Simulation summary

Calculations on the barium calcium cobalt fluoride BaCaCoF₆ in #163 with r2SCAN+U yield a net magnetic moment μ of 0.33 μB/atom.
Calculations on the U-Cr-Al compound UCr₂Al₂₀ in #227 with r2SCAN meta-GGA yield a net magnetic moment μ of 0.25 μB/atom.
With DFT (PBEsol), we obtain for the Mn-Au compound Mn₅Au₇ in #12 a net magnetic moment μ of 1.67 μB/atom.
With r2SCAN meta-GGA, we obtain for CeNi9In2 in P4/mbm a net magnetic moment μ of 0.00 μB/atom.
With r2SCAN+U, we obtain for Li2FeF4 in C2/m (remark: the magnetic order is undecided) a net magnetic moment μ of 0.57 μB/atom.
With r2SCAN+rVV10, we obtain for the nickel molybdenum sulfide Ni₂MoS₅ in #11 a net magnetic moment μ of 0.02 μB/atom.
Calculations on the Sc-In-Al compound Sc₉In₂Al in #123 with r2SCAN meta-GGA yield a net magnetic moment μ of 0.46 μB/atom.
Calculations on Mn₃OCl₅ in #2 with r2SCAN+U+rVV10 yield a net magnetic moment μ of 0.00 μB/atom.
With r2SCAN+U, we obtain for La4Ni3O8 in I4/mmm a net magnetic moment μ of 0.00 μB/atom.
Calculations on Cu2CrGaO4 in P-3m1 (spins 120° spiral) with BLYP yield a net magnetic moment μ of 0.00 μB/atom.
With r2SCAN+rVV10, we obtain for CsMnThS3 in Cmcm a net magnetic moment μ of 0.67 μB/atom.
Calculations on the Ag-Co-Ni compound AgCo₄Ni₃ in #156 (-2.25% (0001) biaxial strain) with optB88-vdW yield a net magnetic moment μ of 0.99 μB/atom.
With DFT (PBEsol), we obtain for Mg₅Al₁₄Si₅P₂₄ in #1 a net magnetic moment μ of 0.00 μB/atom.
With r2SCAN+rVV10, we obtain for the rubidium potassium plutonium chloride RbKPuCl₆ in #163 a net magnetic moment μ of 0.44 μB/atom.
With r2SCAN meta-GGA, we obtain for the scandium cobalt silicide Sc₂CoSi₂ in #55 a net magnetic moment μ of 0.00 μB/atom.
Calculations on NaSrP in P-62m with r2SCAN meta-GGA yield a net magnetic moment μ of 0.00 μB/atom.